compound & symmetry & theory & result \\
\hline
Li$_{2}$Ba$_{2}$B$_{15}$ & #123 & r²SCAN & unit-cell volume 389.5 Å³; number of formula units Z 2; volume per atom 10.25 Å³ \\
Pb5SeTe4 & I4/mmm & MACE-MPA-0 (machine-learned potential) & unit-cell volume 688.2 Å³; number of formula units Z 2 \\
CuI & P4/nmm & optB88-vdW & unit-cell volume (Z = 2) 108.4 Å³; volume per atom 27.11 Å³ \\
delafossite CuFeO$_{2}$ & - & PBE+U & unit-cell volume (hexagonal axes, Z = 3) 142.4 Å³; volume per atom 11.87 Å³ \\